Computed values

We ran HISS on LaYMn$_{2}$Ru$_{2}$P$_{4}$ (space group C222, #21) and found that its cell volume V is 308.6 Å³ and its number of atoms in the cell is 20.
We ran r2SCAN meta-GGA on Ta$_{2}$CO (space group P4/mmm, #123) and found that its cell volume V (Z = 1) is 44.04 Å³.
We ran PET-OMat-S (machine-learned potential) on RuCo$_{3}$Rh (space group R3m, #160) and found that its cell volume V (hexagonal axes, Z = 3) is 185.0 Å³.
We ran r2SCAN meta-GGA on TiNi3Rh3B3 (space group P63mc) and found that its cell volume V is 213.8 Å³ and its number of formula units Z is 2.
We ran r2SCAN meta-GGA on Li$_{2}$AgNpS$_{4}$ (space group P2/m, #10) and found that its cell volume V is 153.3 Å³ and its number of atoms in the cell is 8.
We ran r2SCAN meta-GGA on BaScZn$_{4}$ (space group P6/mmm, #191) and found that its cell volume V (Z = 1) is 133.6 Å³.
We ran DFT-LDA on Fe$_{3}$CoNi$_{8}$ (space group P2/m, #10) and found that its cell volume V is 122.8 Å³ and its number of formula units Z is 1.
When ScNiH$_{6}$ (space group R$\bar{3}$m, #166) is calculated with r2SCAN meta-GGA, the cell volume V (hexagonal axes) is 157.4 Å³ and the number of formula units Z is 3.
When Mg$_{4}$RhAg (space group P4/mmm, #123) is calculated with DFT (PBEsol), the cell volume V (Z = 1) is 106.7 Å³.
When W$_{2}$MoO$_{9}$ (space group Cmmm, #65) is calculated with DFT (PBEsol), the cell volume V is 360.5 Å³ and the number of atoms in the cell is 24.
We ran DFT-LDA on InSeF (space group C2/m) and found that its cell volume V (Z = 4) is 241.6 Å³ and its volume per atom is 20.13 Å³.
We ran r2SCAN meta-GGA on zinc metagermanate (ZnGeO$_{3}$) (space group Amm2, #38) and found that its cell volume V (10 atoms) is 141.9 Å³.
When GeSiCSn (space group P3m1, #156) is calculated with DFT (PBEsol), the cell volume V is 73.38 Å³, the number of atoms in the cell is 4 and the volume per atom is 18.34 Å³.
We ran DFT (PBE) on BiSc3O6 (space group R3) and found that its cell volume V (hexagonal axes) is 386.8 Å³ and its number of formula units Z is 3.
We ran r2SCAN meta-GGA on Heusler HfPd$_{2}$Al and found that its cell volume V (Z = 4) is 261.2 Å³ and its volume per atom is 16.33 Å³.
When Li$_{2}$CuW$_{2}$O$_{8}$ (space group P$\bar{1}$, #2) is calculated with r2SCAN+U, the cell volume V (13 atoms) is 139.0 Å³.
We ran r2SCAN meta-GGA on TiWCuAl (space group F$\bar{4}$3m, #216) and found that its cell volume V (16 atoms) is 234.3 Å³.
We ran MACE-MPA-0 (machine-learned potential) on cubic Laves phase NbCr$_{2}$ and found that its cell volume V (Z = 8) is 337.9 Å³.
We ran SevenNet-l3i5 (machine-learned potential) on AuSnSb (space group P3m1, #156) and found that its cell volume V is 77.75 Å³ and its number of formula units Z is 1.
We ran PET-OMat-S (machine-learned potential) on LuScN$_{2}$ (space group P3m1, #156) and found that its cell volume V (Z = 3) is 149.8 Å³.
We ran r2SCAN+rVV10 on K$_{5}$AuSb$_{2}$ (space group R$\bar{3}$m, #166) and found that its cell volume V (hexagonal axes, Z = 3) is 859.4 Å³ and its volume per atom is 35.81 Å³.
When HgAs$_{2}$O$_{6}$ (space group P$\bar{3}$1m, #162) is calculated with r2SCAN+rVV10, the cell volume V is 102.2 Å³ and the number of atoms in the cell is 9.
When CoNiSi4 (space group R-3m) is calculated with DFT (PBE), the cell volume V (hexagonal axes) is 233.9 Å³, the number of atoms in the cell is 18 and the volume per atom is 12.99 Å³.
We ran PET-OMat-S (machine-learned potential) on BiAuTe$_{2}$ (space group R$\bar{3}$m, #166) and found that its cell volume V (hexagonal axes, Z = 3) is 488.1 Å³.